{"formula": "Ca2GaPd3", "sg": "R-3m", "xc": "DFT-r2SCAN", "volume of the unit cell (hexagonal axes, Z = 3) [Å³]": 337.4, "volume per atom [Å³]": 18.74}
{"formula": "ordered Hf0.5Zr0.5", "sg": "P-6m2", "xc": "SevenNet-0 (machine-learned potential)", "volume of the unit cell (2 atoms) [Å³]": 46.01}
{"formula": "Ba4SnH10", "sg": "I4/m", "xc": "DFT-HSE06", "volume of the conventional unit cell (Z = 2) [Å³]": 580.6, "volume per atom [Å³]": 19.35}
{"formula": "CaO6PbSn2", "sg": "P4/mmm", "xc": "SevenNet-l3i5 (machine-learned potential)", "volume of the conventional unit cell (10 atoms) [Å³]": 137.5}
{"formula": "Pb2SSe", "sg": "P4/nmm", "xc": "DFT-PBEsol", "volume of the unit cell [Å³]": 216.8, "number of formula units Z": 2}
{"formula": "AlHfRh4Zn2", "sg": "P4/mmm", "xc": "PET-MAD-S 1.6 (machine-learned potential)", "unit cell volume (Z = 1) [Å³]": 114.2}
{"formula": "Al3Cu2HfNiY2", "sg": "Amm2", "xc": "HSE12s", "unit cell volume (Z = 2) [Å³]": 324.9}
{"formula": "Li3VO4", "sg": "P63mc", "xc": "DFT-r2SCAN", "volume of the conventional unit cell [Å³]": 167.2, "number of formula units Z": 2, "volume per atom [Å³]": 10.45}
{"formula": "ScInN2", "sg": "Pmmn", "xc": "PET-MAD-S 1.6 (machine-learned potential)", "unit cell volume [Å³]": 95.43, "number of formula units Z": 2}
{"formula": "O8SiSnZn4", "sg": "F-43m", "xc": "PET-OMAD-S (machine-learned potential)", "volume of the conventional unit cell (56 atoms) [Å³]": 595.7}
{"formula": "Ge5Si4Sn", "sg": "R3m", "xc": "PET-MAD-S 1.6 (machine-learned potential)", "volume of the unit cell (hexagonal axes) [Å³]": 682.9, "number of formula units Z": 3}
{"formula": "ZnSiN2 (zinc silicon nitride)", "sg": "R3m", "xc": "r2SCAN+rVV10", "unit-cell volume (hexagonal axes) [Å³]": 125.0, "number of formula units Z": 3}
{"formula": "marcasite-type cobalt ditelluride", "xc": "DFT (LDA)", "cell volume [Å³]": 124.5, "number of formula units Z": 2}
{"formula": "CuNi3Zn4", "sg": "I4/mmm", "xc": "DFT-r2SCAN", "volume of the conventional unit cell [Å³]": 188.3, "number of formula units Z": 2, "volume per atom [Å³]": 11.77}
{"formula": "Br6CsHg2Na", "sg": "R-3", "xc": "r2SCAN+rVV10", "unit cell volume (hexagonal axes, 30 atoms) [Å³]": 1133}
{"formula": "Ni5Pd", "sg": "P-3m1", "xc": "DFT-PBEsol", "volume of the conventional unit cell (12 atoms) [Å³]": 135.2}